formula	space group	method	result
Mo3Co3Al2	R32	r²SCAN	volume of the unit cell (hexagonal axes) 317.6 Å³; number of atoms in the cell 24
orthorhombic HfSnO4	Cmmm	GGA-PBEsol	conventional cell volume 147.7 Å³; number of formula units Z 2; volume per atom 12.31 Å³
tetragonal MnPt4Cu3	I4/mmm	r²SCAN	volume of the conventional unit cell 220.2 Å³; number of atoms in the cell 16
orthorhombic Ba4Pt4ZnCd3	Imm2	PET-MAD-S 1.6 (machine-learned potential)	cell volume 669.2 Å³; number of formula units Z 2
cubic Ba3SiO	Pm-3m	revTPSS	unit cell volume 152.9 Å³; number of formula units Z 1; volume per atom 30.57 Å³
orthorhombic TiIrRhPt	Pmmm	SOGGA	unit cell volume 55.96 Å³; number of formula units Z 1
Ti2RhPd	I4/mmm	r²SCAN	cell volume V (8 atoms) 120.6 Å³
rhombohedral CaScSeS	R3m	HSE12s	unit cell volume (hexagonal axes, Z = 3) 253.7 Å³; volume per atom 21.14 Å³
hexagonal BP	P-6m2	DFT-LDA	unit-cell volume (Z = 2) 61.78 Å³
L21 YbAu2In	-	r²SCAN+rVV10	volume of the unit cell (Z = 4) 327.8 Å³
trigonal W2Mo2S7Se	P3m1	HSE06+D3(BJ)	cell volume V 203.5 Å³; number of formula units Z 1
orthorhombic Sb4S3Se3	Pmc2_1	r²SCAN+D3(BJ)	conventional cell volume (20 atoms) 514.0 Å³; volume per atom 25.70 Å³
trigonal ScRe2C2	P-3m1	r²SCAN	unit cell volume 57.45 Å³; number of formula units Z 1
K2NiF4-type Ca2SiO4	I4/mmm	GGA-PBEsol	unit cell volume 147.2 Å³; number of formula units Z 2
trigonal AlSnN	P3m1	r²SCAN+rVV10	cell volume V (18 atoms) 282.6 Å³
tetragonal Ba3LaZn4	P4/mmm	PET-OMat-S (machine-learned potential)	conventional cell volume (8 atoms) 260.5 Å³